Computed values

1. TaPtCu [P-6m2, no. 187]: DFT (LDA) volume 14 Å³/atom
2. Ba3CaPdO6 [R-3c, no. 167]: DFT (r2SCAN) volume 16 Å³/atom
3. CrSnSe3 [R-3, no. 148]: DFT (r2SCAN) volume 24 Å³/atom
4. Fe8Co2GaSn [I4/mmm, no. 139]: hybrid DFT (HSE06) (remark: doubtful: it relaxed to a cell whose proportions differ from the given one's by over 8%) volume 13 Å³/atom
5. La5Si3O [P63/mcm]: DFT (r2SCAN) volume 26 Å³/atom
6. C4H8N2O2Se [P-1], -1% biaxial strain in the (010) plane: rVV10 volume 10 Å³/atom
7. K2MgCdAs2 [P-4m2, no. 115]: PET-OMAD-S (machine-learned potential) volume 26 Å³/atom
8. W4NiRhAl6 [P-3m1, no. 164]: DFT (r2SCAN) volume 14 Å³/atom